DFT results

Compound  Space group  System  Theory  Remark  Result
YRh2Pd3  Cmmm  -  DFT-r2SCAN  -  V/N 17.2 Å3/atom
GaBi  P2_1/m  -  r2SCAN+rVV10  -  L* (CIELAB colour) 94; CIELAB a* (+ red, − green) -1; CIELAB b* 2; C* 2
K2Th2S5  Cmce  -  r2SCAN+rVV10  -  m_h* (∥ b) 0.72 m_0; effective hole mass along the crystallographic c axis 0.73 m_0
Ni  I4/mmm  -  DFT-r2SCAN  -  Ni-3d N(E_F) per eV per Ni atom 0.93
MgP4  P2_1/c  sulfur atom occupying a phosphorus lattice site, atomic position 4e: 0.25, 0.21, 0.75  r2SCAN with HSE06 band edges  -  PL band width W(300 K) for hole capture by the 0 state 0.42 eV
La2Pt2Hg  Immm  -  DFT-HSE06  -  lowest zone-center optical phonon frequency (negative if imaginary) 57.42 cm⁻¹
Bi3InSn2Se8  C2/m  hole-type charge carriers  r2SCAN + spin-orbit coupling  The undoped crystal's own electrons and holes change the coefficient by 10 μV/K or more up to 10²⁰ per cm³ at 300 K, up to 10²⁰ at 600 K and up to 10²¹ at 900 K, and the second set's often at heavier doping and lower temperature too. Those values, of which some even have their sign reversed, hang on the gap, and on giving electrons and holes the same relaxation time. r2SCAN usually makes a gap too narrow. HSE06 gives these bands a gap of 0.08 eV  highest power factor normalised by the relaxation time at 900 K 21 ×10¹⁰ W/(m K² s)
Ca2YCu  Cmcm  -  DFT-r2SCAN  -  ρ 2.98 g/cm³; signed distance to the hull of all other phases (positive above) 37 meV per atom; cohesive energy per atom 3.14 eV atom⁻¹; DOS at the Fermi level 1.15 per eV per atom
V4MoFe3  Pmmm  -  DFT-r2SCAN  -  real part of the dielectric function at 633 nm 4.7; optical dielectric constant (imaginary part, 633 nm) 24
Y6PdPtZn4  Pmmm  1 + 1 superlattice  v2-sregTM  -  D(E) averaged from about 0.4 eV below to about 0.4 eV above E_F 0.682 states/eV per atom
Ba3Be2O5  P21/c  -  DFT-r2SCAN  -  electric field gradient V_zz at Be 1.24 ×10²¹ V/m²; asymmetry parameter η of the Be EFG tensor 0.28; absolute value of the nuclear quadrupole coupling constant of beryllium 1.58 MHz; highest Be NQR frequency 0.800 MHz
SnSi4C3Ge2  P3m1  phosphorus atom occupying a carbon lattice site (next to 1 Si), 1 out of 9  DFT-r2SCAN  -  a 3.539 Å; unit-cell parameter c 14.82 Å; ⟨d_NN⟩ at the dopant site 2.219 Å; relative change in volume per atom 4.074 %
LaAuIn2  Cmcm  -  DFT-r2SCAN  -  formation energy -0.70 eV atom⁻¹
CuGa2AsSe2  I-4m2  copper monovacancy, growth conditions most conducive to defect formation  r2SCAN with HSE06 band edges  -  midgap formation energy 0.18 eV
Ti5GaAl2  I4/mmm  -  DFT-r2SCAN  -  ħω_p (intraband, unscreened) 3.25 eV; lowest of the three principal unscreened plasma energies 2.53 eV; lowest plasmon frequency 16.56 eV; localised surface plasmon Q factor (−ε_1/ε_2) for 633 nm light 0.10; solar absorptivity of the opaque material 41 %; T_vis of a 10 nm film 25 %
BiTi4S8  F-43m  -  r2SCAN + spin-orbit coupling  -  spin-only saturation magnetization μ₀M_s 0.12 T